First-principles data

When Zr3NbN4 (space group Pmm2, orthorhombic) is calculated with DFT-HSE06, the calculated electronic band gap is 0.00 eV.
We ran DFT-r2SCAN on the (011) surface of CaAlF5 (space group P21/c) (ending in half a plane of F over F) and found that its occupied surface-state level above the bulk VBM is 0.75 eV, its energy of the lowest unoccupied surface state below the CBM is 0.35 eV and its scalar surface stress ½ Tr f (positive if tensile) is 1.0 N/m.
When BaVBr6 (space group R-3, rhombohedral) is calculated with DFT-PBEsol, the volume is 27.8 Å^3/atom.
When TaSb4 (space group C2/c, monoclinic) is calculated with DFT-PBEsol, the ΔEf is 0.14 eV per atom.
When PbSiAsO6 (space group P312, trigonal) is calculated with r2SCAN+rVV10, the volume is 11.1 Å^3/atom.
We ran DFT-r2SCAN on La2CuS4 (space group P21/m, monoclinic) and found that its L* is 57, its colour parameter a* is -3, its CIE 1976 b* coordinate is -2 and its CIE 1976 a,b chroma is 4.
We ran DFT-r2SCAN on LaIr3P (space group I4mm) and found that its unscreened Drude plasma frequency ħω_p is 3.36 eV, its minimum Drude plasma frequency over polarization directions is 2.41 eV, its lowest plasmon energy is 15.34 eV, its LSPR quality factor −ε′/ε″ (λ = 633 nm) is 0.10, its opaque-surface solar absorptance α_sol is 42 % and its visible light transmission (VLT) through a 10 nm film is 22 %.
When rhombohedral MoB2(01-12) deposited on TiSi2(021) [Cmcm] is calculated with r2SCAN+rVV10, the work of separation W_sep is 2.93 J/m², the d_min (film–substrate) is 2.10 angstrom and the work function of the film minus that of the substrate is -0.681 eV.
When Rb2WBr2Cl4 (space group I4/mmm, tetragonal) is calculated with r2SCAN+U+rVV10, the absolute local spin moment on W including SOC is 1.22 μB.
We ran DFT-r2SCAN on SrY4Au5 (space group P4/mmm, tetragonal) and found that its bare plasma frequency ωpl is 4.40 eV, its Fermi-surface rms average of vF is 5.66 ×10⁵ m/s, its ρλ is 15.2 ×10⁻¹⁶ Ω m², its lowest free-carrier plasma energy is 2.92 eV, its largest intraband plasma frequency is 4.98 eV and its resistivity × MFP along the best axis is 12.2 ×10⁻¹⁶ Ω m².
We ran TM on the (100) surface of Mg2CdZn2Te5 (space group I-4m2) (4.4 Å film) (remark: doubtful: it includes the strain energy of another functional's geometry) and found that its surface formation energy is 0.32 J/m².
When C18H16N14O2Zn (space group P-1, triclinic) is calculated with DFT-HSE06, the high-frequency dielectric constant is 3.06, the index of refraction is 1.75, the double refraction is 0.494, the normal-incidence reflectivity from ε∞ is 0.074 and the αe is 45.3 Å³ per formula unit.
When TiPd5Ge (space group P4/mmm, tetragonal) is calculated with DFT-r2SCAN, the reflectance at a wavelength of 450 nm is 61 %, the reflectance at a wavelength of 550 nm is 64 %, the reflectance at a wavelength of 633 nm is 64 % and the reflectance at a wavelength of 650 nm is 63 %.
We ran DFT-r2SCAN on ordered Ge0.2Si0.8C (space group Imm2, orthorhombic) and found that its transverse elastic wave velocity in the polycrystal is 7.131 km s⁻¹ and its Debye temperature ΘD from the average sound velocity is 1061 K.
We ran PET-OMAD-S (machine-learned potential) on BC8 Si (at a pressure of 6 GPa) and found that its lowest zone-centre optic mode frequency (negative when imaginary) is 34.62 cm⁻¹.
We ran AM05 on the YCuSe2 (11-20) surface (space group P3m1, trigonal) (t_film = 8.1 Å) (remark: doubtful: it includes the strain energy of another functional's geometry) and found that its surface formation energy is 0.60 J/m².
We ran r2SCAN with HSE06 band edges on the Al_Hf defect in SrHfSi3O9 (space group P-6c2, hexagonal) (remark: further charges may be stable) and found that its (0/−) CTL above the VBM is 1.85 eV and its (0/−) CTL below the CBM is 4.69 eV.
We ran PET-MAD-S 1.6 (machine-learned potential) on RbLi2H3 (space group Immm, orthorhombic) and found that its lowest zone-centre optic mode frequency (negative when imaginary) is 183.9 cm⁻¹.
When Ni2Si (space group Pmmn, orthorhombic) is calculated with DFT-r2SCAN, the volume-normalized absorption cross section of a small nanosphere in water (400–700 nm) is 19 μm²/μm³ and the volume-normalized absorption cross section of a small nanosphere in water (700–1350 nm) is 5.1 μm²/μm³.
We ran r2SCAN+rVV10 on Sr2PbUS6 (space group R3, rhombohedral) and found that its distance to the convex hull is 85 meV/atom, its cohesive energy (E_coh) is 4.75 eV per atom, its volumetric mass density is 4.87 g/cm3 and its ΔEf with SOC is -1.601 eV per atom.
When Li3TlRh2O6 (space group C2/m, monoclinic) is calculated with DFT-r2SCAN, the calculated smallest same-k valence-to-conduction gap with SOC is 1.90 eV.
We ran DFT-r2SCAN on DyRuB2 (space group Pnma, orthorhombic) and found that its dysprosium 5d occupation number per atom is 2.1, its centroid of the occupied Dy 5d PDOS (EF = 0) is -2.86 eV, its ruthenium 4d occupation number per atom is 7.1, its centroid of the occupied Ru 4d PDOS (EF = 0) is -2.79 eV, its boron 2p occupation number per atom is 2.4 and its centroid of the occupied B 2p PDOS (EF = 0) is -3.92 eV.
We ran DFT (LDA) on Ru5Al2 (space group R-3m, rhombohedral) and found that its electronic density of states near the Fermi level (within about 0.2 eV) is 1.074 states/eV per atom, its spin polarization around the Fermi energy is 5.58 % and its highest spin magnetic moment among all atomic sites is 0.918 μB.
We ran r2SCAN+rVV10 with HSE06 band edges on the O_As defect in Sr3SnAs4 (space group Pnma, orthorhombic) (Wyckoff position 4c at (0.18, 0.25, 0.79)) and found that its (+/−) CTL above the VBM is 0.63 eV and its (+/−) CTL below the CBM is 0.52 eV.
When AcP (space group P63/mmc) is calculated with the relaxation of a second structure type (r2SCAN+rVV10), the DFT bandgap shift ΔEg on going to the rocksalt phase is -0.36 eV and the ΔV/V for the transformation to the NaCl-type structure is -16.7 %.
We ran SOGGA on a (100) film of LaNiCuSi2 (about 8 Å thick (on the ordered crystal's own axes), with Ag for the outermost Cu) and found that its work function Φ is 4.01 eV.
When FePd2Pt5 (space group I4/mmm) is calculated with DFT-r2SCAN, the principal EFG component Vzz at the Fe site is -1.20 ×10²¹ V/m², the quadrupole asymmetry parameter for iron is 0.00 and the quadrupole asymmetry parameter for palladium is 0.00.
When Na3I2Br (space group I4/mmm, tetragonal) is calculated with r2SCAN shifted to the HSE06 gap with spin–orbit coupling, the direct optical absorption onset E_onset at 1 μm⁻¹ is 4.58 eV, the calculated E_onset − Eg is 0.08 eV, the direct optical absorption onset E_onset at 10 μm⁻¹ is 5.82 eV, the direct contribution to the absorption coefficient at 589 nm is 0.00 per μm and the ideal solar cell efficiency η (thickness L = 0.5 μm, direct absorption) is 0.0 %.
When CoSbS3 (space group Pnma) (at 600 K) is calculated with DFT-r2SCAN, the median mean free path (MFP) of heat-conducting phonons is 5.2 nm, the median phonon group velocity (heat-carrying modes) is 2.3 km s⁻¹ and the median lifetime of heat-carrying phonons is 2.4 ps.
We ran DFT-PBEsol on ordered Mg0.8Hg0.2O (space group I4/m, tetragonal) and found that its volume is 10.5 Å^3/atom.
When SrBOF3 (space group P21/c, monoclinic) is calculated with DFT-r2SCAN, the bulk elastic modulus is 57 GPa.
When CsUWO6 (space group Imma, orthorhombic) is calculated with DFT-HSE06, the maximum absolute local magnetic moment on U (atomic-sphere integration) is 0.88 μB.